Computed values

We ran r2SCAN+rVV10 on epsilon-InSe (for T = 600 K) and found that its cubic forces at classical thermal displacements percent of harmonic is 26, its four phonon percent of heat carrying phonons scattering is 26 and its tunnelling percent of conductivity is 2.
We ran r2SCAN+rVV10 shifted to the HSE06 gap on Bi₃K₃Na₂Sn (space group Ibca, No. 73) and found that its calculated onset above band gap is 0.06 eV, its onset of direct absorption at 10 per μm is 1.12 eV, its direct absorption at 589 nm is 19 per μm and its efficiency of an ideal solar cell 0.5 μm thick by direct absorption is 12.4 %.
When AsIrNa (space group P4/nmm, No. 129) is calculated with r2SCAN, the electrons per atom (filled shells, Ir 5d) is 7.9, the band centre from the Fermi level (filled shells, Ir 5d) is -3.59 eV, the electrons per atom (filled shells, As 4s) is 1.7, the band centre from the Fermi level (filled shells, As 4s) is -12.35 eV, the electrons per atom (filled shells, As 4p) is 3.8 and the band centre from the Fermi level (filled shells, As 4p) is -4.75 eV.
We ran r2SCAN + SOC on electron transport in CCdFO₃Rb (space group P6̄c2, No. 188) and found that its highest power factor over relaxation time (300 K) is 3.1 ×10¹⁰ W/(m K² s), its highest power factor over relaxation time (600 K) is 8.7 ×10¹⁰ W/(m K² s) and its highest power factor over relaxation time (900 K) is 17 ×10¹⁰ W/(m K² s).
We ran r2SCAN+rVV10 on a-In₁₁Ge₄₈Se₁₆S₂₅ (remark: a learned potential made the glass; this method failed its lab check; its conductivities tend to be low) and found that its Allen-Feldman thermal conductivity (100 K) is 0.212 W/(m K), its Allen-Feldman thermal conductivity (150 K) is 0.233 W/(m K), its Allen-Feldman thermal conductivity (200 K) is 0.242 W/(m K), its Allen-Feldman thermal conductivity (250 K) is 0.247 W/(m K), its Allen-Feldman thermal conductivity (400 K) is 0.253 W/(m K) and its Allen-Feldman thermal conductivity (500 K) is 0.254 W/(m K).
We ran the study of adsorption in HSE06 (starting from r2SCAN+rVV10's structures) on the (101̄0) face of Nb₆RbSe₈ (space group P3̄, No. 147) and found that its adsorption energy of CO by HSE06 is -2.39 eV.
When AsCl₆Cs₂K (space group Fm3̄m, No. 225) is calculated with r2SCAN+rVV10, the volume is 31.6 Å³/atom.
When LaPtSn (space group P6̄m2, No. 187) (biaxially strained by -2.4% in the (112̄0) plane) is calculated with HSE06 (remark: without LO-TO splitting), the highest zone-center phonon is 179 cm-1.
When IrLiTe₂ (space group P3̄m1, No. 164) is calculated with BEEF-vdW, the lowest optical phonon at the zone centre (negative if imaginary) is 138.4 cm⁻¹.
We ran r2SCAN on lacunar spinel AlS₈V₄ (space group F4̄3m, No. 216) and found that its magnetisation is 0.26 T and its spin polarisation at Fermi level is -100 %.
When Ni₂Se₃ (space group P3̄1c, No. 163) is calculated with r2SCAN, the electrons per atom (filled shells, Ni 3d) is 8.6, the band centre from the Fermi level (filled shells, Ni 3d) is -2.56 eV, the electrons per atom (filled shells, Se 4p) is 4.4 and the band centre from the Fermi level (filled shells, Se 4p) is -3.89 eV.
When TiAuSi2 (space group Cmcm) is calculated with r2SCAN, the permittivity at 633 nm (ε1) is 7.6 and the permittivity at 633 nm (ε2) is 27.